DFT results

PBEsol+DMFT at 600 K with a fixed double counting run on GdNi4B (P6/mmm) finished: magnetic-ion share of the DMFT DOS at the gap edge where that share is smaller (0 if gapless or if a wide band sets the gap) = 0.00 %, electronic heat capacity coefficient by DMFT = 6.06 mJ/(mol K²)
r2SCAN run on LiBaB3S6 (Cc) finished: heat capacity at constant volume (50 K) = 63 J/(mol K), heat capacity at constant volume (100 K) = 116 J/(mol K), heat capacity at constant volume (200 K) = 177 J/(mol K), heat capacity at constant volume (298 K) = 210 J/(mol K), heat capacity at constant volume (600 K) = 252 J/(mol K), heat capacity at constant volume (1000 K) = 265 J/(mol K)
r2SCAN run on tetragonal RuNi4Ca2Ge3 (P-4m2) finished: E_hull = 74 meV per atom, crystal binding energy relative to isolated atoms = 4.47 eV/atom, DOS(E_F) = 0.58 per eV per atom, Sommerfeld parameter γ from the bare DOS at E_F = 13.6 mJ/(mol K²), D_calc = 6.60 g cm⁻³
PBEsol run on cubic PdY3Ba (Pm-3m) finished: lowest zone-center optical phonon frequency (negative if imaginary) = 16.86 cm^-1, coefficient of linear expansion at 300 K averaged over the three principal axes = 5.908 ppm/°C, Grüneisen constant γ at 300 K = 0.644, heat capacity at constant pressure (300 K) = 127.40 J/(mol K), entropy (298.15 K) = 250.25 J/(mol K)
r2SCAN run on cubic PtMg23Y6 (Fm-3m) finished: E_hull = 0.0 meV per atom, crystal binding energy relative to isolated atoms = 2.50 eV/atom, DOS(E_F) = 0.78 per eV per atom, Sommerfeld parameter γ from the bare DOS at E_F = 55.2 mJ/(mol K²), D_calc = 2.91 g cm⁻³, DFT+SOC formation energy = -0.171 eV/atom
r²SCAN+rVV10 run on amorphous Zn13.5Sn11.6In7.5W4.9O62.5 (remark: a learned potential made the glass) finished: vibrational entropy at 300 K = 2.60 k_B per atom, ZPVE = 65.3 meV per atom
r2SCAN run on rhombohedral Mn3WZr2 (R-3m) finished: E_hull = 84 meV per atom, crystal binding energy relative to isolated atoms = 4.92 eV/atom, DOS(E_F) = 0.61 per eV per atom, Sommerfeld parameter γ from the bare DOS at E_F = 8.58 mJ/(mol K²), D_calc = 9.16 g cm⁻³, DFT+SOC formation energy = -0.076 eV/atom
PBEsol+DMFT run on hexagonal In5NiY3 (P-62m) finished: Sommerfeld coefficient γ = 7.848 mJ/(mol K²)
r2SCAN run on orthorhombic Ti2B3 (Cmcm) finished: heat capacity at constant volume (50 K) = 1.5 J/(mol K), heat capacity at constant volume (100 K) = 15.5 J/(mol K), heat capacity at constant volume (200 K) = 52.5 J/(mol K), heat capacity at constant volume (298 K) = 78.5 J/(mol K), heat capacity at constant volume (600 K) = 109.0 J/(mol K), heat capacity at constant volume (1000 K) = 118.5 J/(mol K)
r²SCAN, harmonic, at constant volume run on tetragonal GaCoMn (I4mm) finished: C_V(298 K) from r2SCAN harmonic phonons = 69.3 J/(mol K)
hybrid HSE06, quasi-harmonic to first order, at constant pressure, with the electrons' part, if any run on anti-Th3P4-type Bi3La4 finished: isobaric molar heat capacity at 300 K using the HSE06 hybrid functional = 177.1 J/(mol K)
r2SCAN run on cubic Co4Tb3Ge13 (Pm-3n) finished: E_hull = 73 meV per atom, DOS(E_F) = 0.29 per eV per atom, Sommerfeld parameter γ from the bare DOS at E_F = 13.6 mJ/(mol K²), D_calc = 8.27 g cm⁻³
r²SCAN+U run on monoclinic KCo(HCO2)3 (potassium cobalt formate) (C2/c) finished: vibrational entropy S_vib at T = 50 K = 22 J/(mol K), vibrational entropy S_vib at T = 100 K = 78 J/(mol K), vibrational entropy S_vib at T = 200 K = 181 J/(mol K), vibrational entropy S_vib at T = 298 K = 255 J/(mol K), vibrational entropy S_vib at T = 600 K = 414 J/(mol K), vibrational entropy S_vib at T = 1000 K = 559 J/(mol K)
r2SCAN run on Ca3(BO3)As (P63/mmc) finished: heat capacity at constant volume (50 K) = 28.8 J/(mol K), heat capacity at constant volume (100 K) = 81.6 J/(mol K), heat capacity at constant volume (200 K) = 131.2 J/(mol K), heat capacity at constant volume (298 K) = 152.0 J/(mol K), heat capacity at constant volume (600 K) = 180.0 J/(mol K), heat capacity at constant volume (1000 K) = 191.2 J/(mol K)
r²SCAN+rVV10 run on amorphous Ge18Ga5Te77 (remark: a learned potential made the glass) finished: vibrational entropy at 300 K = 5.80 k_B per atom, ZPVE = 19.4 meV per atom
PBEsol+DMFT run on FeCoAl2, (110) film, about 8 Å thick finished: Sommerfeld coefficient γ = 29.804 mJ/(mol K²)
PBEsol run on half-Heusler BiRhHf finished: lowest zone-center optical phonon frequency (negative if imaginary) = 137.6 cm^-1, coefficient of linear expansion at 300 K averaged over the three principal axes = 7.677 ppm/°C, Grüneisen constant γ at 300 K = 1.727, heat capacity at constant pressure (300 K) = 72.87 J/(mol K), entropy (298.15 K) = 114.09 J/(mol K)
r2SCAN run on tetragonal Zn2Ni4Y (I4/mmm) finished: E_hull = 100 meV per atom, crystal binding energy relative to isolated atoms = 3.93 eV/atom, DOS(E_F) = 0.66 per eV per atom, Sommerfeld parameter γ from the bare DOS at E_F = 10.85 mJ/(mol K²), D_calc = 8.01 g cm⁻³
r2SCAN run on face-centered cubic zirconium (Zr) finished: E_hull = 70 meV per atom, crystal binding energy relative to isolated atoms = 5.62 eV/atom, DOS(E_F) = 1.43 per eV per atom, Sommerfeld parameter γ from the bare DOS at E_F = 3.37 mJ/(mol K²), D_calc = 6.49 g cm⁻³; vs measured: Zr (P63/mmc): cohesive energy 609.8 kJ/mol; Zr (hexagonal, P63/mmc): density 6.49 g/cm³; Zr (α, A3, P63/mmc): Sommerfeld coefficient 2.77 mJ/(mol K²)
PET-OMAD-S (machine-learned potential) run on orthorhombic AlScB4 (Pmmm) finished: coefficient of linear expansion at 300 K averaged over the three principal axes = 7.763 ppm/°C, Grüneisen constant γ at 300 K = 1.523, heat capacity at constant pressure (300 K) = 95.28 J/(mol K), entropy (298.15 K) = 67.80 J/(mol K)
PBEsol+DMFT run on tetragonal FeHfScMg (P4mm), (110) surface, 6.5-Å-thick slab finished: Sommerfeld coefficient γ = 9.544 mJ/(mol K²)
r2SCAN run on Sn-alloyed Pt2Ga3 (Sn site fraction 6/12 on the Ga sublattice) (remark: it fails the test of stability) finished: relative volume change upon formation from the pure elements = -2.95 %, enthalpy of formation = -0.524 eV/atom, ΔE vs. competing phases = 0.10 eV/atom
r²SCAN+rVV10 run on RbNbOBr4 (C2) finished: vibrational entropy S_vib at T = 50 K = 53.2 J/(mol K), vibrational entropy S_vib at T = 100 K = 123.2 J/(mol K), vibrational entropy S_vib at T = 200 K = 219.1 J/(mol K), vibrational entropy S_vib at T = 298 K = 282.1 J/(mol K), vibrational entropy S_vib at T = 600 K = 398.3 J/(mol K), vibrational entropy S_vib at T = 1000 K = 486.5 J/(mol K)
r2SCAN run on MnP-type palladium monosilicide (PdSi) finished: E_hull = 2 meV per atom, crystal binding energy relative to isolated atoms = 4.89 eV/atom, DOS(E_F) = 0.25 per eV per atom, Sommerfeld parameter γ from the bare DOS at E_F = 1.18 mJ/(mol K²), D_calc = 7.56 g cm⁻³; vs measured: density 7.693 g/cm³ (MnP type, X-ray density)
r2SCAN run on YScSe3 (Pnma) finished: heat capacity at constant volume (50 K) = 42.5 J/(mol K), heat capacity at constant volume (100 K) = 85.5 J/(mol K), heat capacity at constant volume (200 K) = 112.0 J/(mol K), heat capacity at constant volume (298 K) = 118.5 J/(mol K), heat capacity at constant volume (600 K) = 123.0 J/(mol K), heat capacity at constant volume (1000 K) = 124.0 J/(mol K)
r2SCAN run on amorphous ZrTiAl (atomic ratio Zr:Ti:Al = 50:31:19) (remark: a learned potential made the glass) finished: vibrational entropy at 300 K = 4.07 k_B per atom, ZPVE = 31.9 meV per atom
PBEsol+DMFT run on tetragonal Sn3PdP4 (I-42m) finished: Sommerfeld coefficient γ = 0.648 mJ/(mol K²)
r2SCAN run on orthorhombic RhPt2MgO6 (Cmmm) finished: E_hull = 64 meV per atom, crystal binding energy relative to isolated atoms = 4.70 eV/atom, DOS(E_F) = 0.34 per eV per atom, Sommerfeld parameter γ from the bare DOS at E_F = 8.0 mJ/(mol K²), D_calc = 9.18 g cm⁻³, DFT+SOC formation energy = -1.156 eV/atom
r2SCAN run on triclinic ZnTi3Zr (P-1) finished: E_hull = 74 meV per atom, crystal binding energy relative to isolated atoms = 4.30 eV/atom, DOS(E_F) = 1.07 per eV per atom, Sommerfeld parameter γ from the bare DOS at E_F = 12.60 mJ/(mol K²), D_calc = 5.60 g cm⁻³
r2SCAN run on orthorhombic GaIn5La6 (Cmmm) finished: E_hull = 35 meV per atom, crystal binding energy relative to isolated atoms = 3.83 eV/atom, DOS(E_F) = 0.44 per eV per atom, Sommerfeld parameter γ from the bare DOS at E_F = 12.4 mJ/(mol K²), D_calc = 6.74 g cm⁻³
PBEsol+DMFT run on PtNiGeSi (P4mm) finished: Sommerfeld coefficient γ = 2.504 mJ/(mol K²)
r2SCAN run on tetragonal InPd2Zr2Sb (I-42d) finished: heat capacity at constant volume (50 K) = 45.0 J/(mol K), heat capacity at constant volume (100 K) = 102.0 J/(mol K), heat capacity at constant volume (200 K) = 135.0 J/(mol K), heat capacity at constant volume (298 K) = 142.8 J/(mol K), heat capacity at constant volume (600 K) = 148.2 J/(mol K), heat capacity at constant volume (1000 K) = 148.8 J/(mol K)